[r2SCAN] cubic OSZr: conventional cell volume (12 atoms) = 187.4 Å³
[WC] monoclinic Cu2MgS2SiTe2 [No. 5]: conventional cell volume (16 atoms) = 358.7 Å³
[r2SCAN] orthorhombic Ca3P4Pd4 [No. 47]: conventional cell volume (11 atoms) = 200.8 Å³
[PET-OMat-S (machine-learned potential)] orthorhombic Br3ClPdTl2 [No. 38]: conventional cell volume = 499.6 Å³, number of formula units Z = 2
[AM05] chalcopyrite AgGaTe2: conventional cell volume = 482.4 Å³, number of formula units Z = 4
[r2SCAN+D3(BJ)] tetragonal CdMgTe4Zn2 [No. 82]: conventional cell volume = 493.5 Å³, number of formula units Z = 2
[MACE-MPA-0 (machine-learned potential)] rhombohedral AlLa2NiO6 [No. 148]: conventional cell volume (hexagonal axes) = 346.9 Å³, number of formula units Z = 3
[PBE] orthorhombic B4Ta4Zn [No. 71]: conventional cell volume = 209.9 Å³, number of formula units Z = 2
[HSE06] orthorhombic LaMg2Pd2Si4Y [No. 21]: conventional cell volume = 370.3 Å³, number of formula units Z = 2
[r2SCAN] EuCu3O4 [Pm-3n]: conventional cell volume (16 atoms) = 180.0 Å³, volume per atom = 11.25 Å³
[optB88-vdW] Co2NiSi6 [P-3m1]: conventional cell volume = 117.3 Å³, number of atoms in the cell = 9, volume per atom = 13.04 Å³
[r2SCAN] SrAu2In [P63/mmc]: conventional cell volume = 198.3 Å³, number of atoms in the cell = 8
[r2SCAN] Mg10Zn3In3 [P-62m]: conventional cell volume = 341.1 Å³, number of formula units Z = 1
[r2SCAN] tetragonal Ag2BiGa2 [No. 127]: conventional cell volume (Z = 2) = 205.9 Å³
[PBE] tetragonal CdHgSeTe [No. 119]: conventional cell volume = 1071 Å³, number of formula units Z = 8, volume per atom = 33.47 Å³
[r2SCAN+U+rVV10] monoclinic FeMn2Na3O6 [No. 12]: conventional cell volume (24 atoms) = 253.4 Å³